Calculations on WSr$_{3}$N$_{3}$ [P6$_{3}$/m] with PBEsol yield a volume of the unit cell (Z = 2) of 283.1 Å³ and a volume per atom of 20.22 Å³. With PET-OMat-S (machine-learned potential), we obtain for Pd$_{2}$LaP$_{2}$ [I4/mmm] a cell volume of 177.6 Å³, a number of formula units Z of 2 and a volume per atom of 17.76 Å³.